Simulation summary

Crystal, Symmetry, System, Theory, Remark, Result
yttrium scandate–Ba0.5Ca0.5SnO3 heterointerface on a (001) GdScO3 substrate, -, -, a dielectric-dependent hybrid with spin–orbit coupling, -, VBO (YScO3 relative to Ba0.5Ca0.5SnO3) 0.887 eV; calculated energy gap of YScO3 6.651 eV; calculated energy gap of Ba0.5Ca0.5SnO3 4.330 eV
AlGa3O8Ti, "Cm, monoclinic", at 10 GPa, DFT-r2SCAN, -, "lowest zone-center optical phonon frequency (negative if imaginary) 78.65 cm⁻¹; relative permittivity εr (electronic contribution, averaged over directions) 3.920; long-wavelength refractive index n∞ averaged over polarisation directions 1.980"
CsGdO8Se2, "P-3, trigonal", -, DFT-r2SCAN, -, mean atomic volume 19.5 Å3/atom
CPb2Sn, "Pmn21, orthorhombic", -, DFT-PBEsol, -, electronic DOS in a window of about ±0.4 eV centered on the Fermi energy 0.420 states/eV per atom
YBi3Cr4O12, Pm, -, r²SCAN+U, -, mean atomic volume 11.5 Å3/atom
AlCdCl4, "P-1, triclinic", -, r²SCAN+rVV10, -, B/G ratio 1.84; speed of longitudinal sound waves 2.57 km s⁻¹; transverse acoustic velocity 1.44 km s⁻¹; average sound velocity 1.60 km s⁻¹; Debye temperature 160 K; lower limit of lattice thermal conductivity 0.34 W m-1 K-1
AsHg2I2, "P-1, triclinic", -, r²SCAN+D3(BJ)-ATM, -, electron band mass 0.45 mₑ
Mg5Rh3, "Cmmm, orthorhombic", -, DFT-r2SCAN, -, NN Mg–Rh separation 2.63 Å; shortest Mg–Mg distance 2.73 Å
Ag4Ga4Zn3, "Pmmm, orthorhombic", -, DFT-r2SCAN, -, volume-normalised absorption cross-section of a small spherical particle in water over 400–700 nm 9.2 μm²/μm³; volume-normalised absorption cross-section of a small spherical particle in water over 700–1350 nm 1.8 μm²/μm³
PtRuU4, "P1, triclinic", -, DFT-r2SCAN, -, mean atomic volume 19.7 Å3/atom
NiPt2V, "P4/mmm, tetragonal", -, PET-OMat-S (machine-learned potential), -, lowest zone-center optical phonon frequency (negative if imaginary) 88.08 cm⁻¹
cubic cadmium selenide (110) deposited on cubic zinc sulfide (110), -, -, r²SCAN+rVV10, -, separation work 0.261 J/m^2; d_min (film–substrate) 2.51 Å; interface dipole potential -0.0720 eV
BeCdS4Si, "I-4, tetragonal", Li-on-Be substitution (LiBe), "the study of a defect (r²SCAN+rVV10, against HSE06's band edges, with one trapped carrier's self-interaction removed)", -, "defect formation energy E_f (EF at midgap, most favorable chemical potentials) 0.28 eV"
Co4MgO28P8, "P1, triclinic", -, r²SCAN+U, -, μ0M 0.050 T
zinc-blende boron arsenide, -, "interstitial Ti (Ti_i) diffusion, neutral charge state, unpaired electrons: 2", CCSD(T) embedded in RPA+, "HSE06's own value at that k-point differs by 0.38 eV from that with the cell's usual sampling, so the defect's levels disperse or its state differs; The region's orbitals weren't clearly set apart from the rest in both structures, so the two regions may not be alike; The program warned of embedding_orbital_count_uncertain; this method missed its lab check", E_mig for diffusion in three dimensions 3.03 eV
RbNdSeS, R3m, -, r²SCAN+rVV10, -, E(VB) − E(VB−1) 0.00 eV